formula & symmetry & case & theory & remark & result \\
\hline
YZrIn$_2$ & #123 & - & r2SCAN & - & mean Bader atomic volume of yttrium 18.3 Å³; mean Bader atomic volume of zirconium 19.1 Å³; mean Bader atomic volume of indium 29.1 Å³ \\
LaYAg$_3$Zn & #8 & - & PBEsol & - & formation energy -0.32 eV/atom \\
YPd$_{15}$In$_4$ & #123 & - & r2SCAN & - & ε$_2$ at 0.5 eV excluding the intraband (Drude) term 95; ε$_2$ at 0.75 eV excluding the intraband (Drude) term 35; ε$_2$ at 1 eV excluding the intraband (Drude) term 23; ε$_2$ at 1.25 eV excluding the intraband (Drude) term 22; ε$_2$ at 1.5 eV excluding the intraband (Drude) term 27; ε$_2$ at 2 eV excluding the intraband (Drude) term 30 \\
C$_{20}$H$_{10}$N$_4$O$_2$ & #2 & - & r2SCAN+rVV10 & - & energy above the convex hull 253 meV atom⁻¹; crystal binding energy relative to isolated atoms 5.65 eV/atom; density ρ 1.60 g/cm3 \\
W5Mo4 & I4/mmm & - & r2SCAN, from the Fermi surface & - & average plasma frequency 7.32 eV \\
lithium hydrogen selenite (001) & #19 & outermost layer O, subsurface Li, from the bulk band edges & HSE06 & - & conduction band minimum below the vacuum level 1.67 eV \\
Ca$_5$MgIn$_4$ (001) & #123 & outermost layer Ca, subsurface In, Ca, In, Ca and In and, on the other side, outermost layer Mg, subsurface Ca & r2SCAN & - & average surface energy 0.68 J/m^2; mean surface stress (f$_{xx}$ + f$_{yy}$)/2 (tension positive) 0.8 N/m \\
Mg$_{12}$InSn$_3$ & #123 & - & r2SCAN & metallic, and in good metals electrons carry most of the heat & B/G 1.78; longitudinal elastic wave velocity (v$_l$) 4.82 km s⁻¹; transverse sound velocity 2.73 km s⁻¹; average speed of sound 3.04 km s⁻¹; Debye temperature θ$_D$ 322 K; κ$_{min}$ 0.73 W m⁻¹ K⁻¹ \\
Ta3Ru & P4/mmm & - & r2SCAN & - & cell parameter a 3.204 Å; cell parameter along the c axis 6.568 Å; density ρ 15.86 g/cm3; mean nearest-neighbour (NN) spacing 2.784 Å; mean Ru–neighbor distance (8 nearest neighbors) 2.770 Å \\
Ca$_2$Cu$_4$GaSi$_3$ & #115 & - & LDA & - & density of states within about 0.4 eV of the Fermi energy 0.402 states/eV per atom \\
Al$_2$B$_3$N$_5$ & #119 & - & PBEsol & - & bulk modulus K 291 GPa \\
RaAg$_2$GeS$_4$ & #121 & - & r2SCAN & - & mean atomic volume 24.5 Å^3/atom \\
BaBiSbSe$_2$ & #8 & - & r2SCAN & - & density ρ 5.66 g/cm3; E$_{compound}$ − E$_{competing}$ phases 162 meV atom⁻¹; crystal binding energy relative to isolated atoms 3.34 eV/atom \\
Mg4FeS5 & R-3m & - & HSE06 & - & calculated band gap 3.04 eV \\
YIrCu & #74 & - & MS2 & - & density ρ 11.40 g/cm3; density of states at the Fermi energy 0.52 per eV per atom \\
Hf5ZrN5 & C2/m & - & r2SCAN & - & modulus of rigidity (G) 141 GPa; elastic modulus 356 GPa; Poisson's ratio (μ) 0.26; density ρ 12.5 g/cm3; bulk modulus 247 GPa; universal anisotropy factor A$_U$ 0.05 \\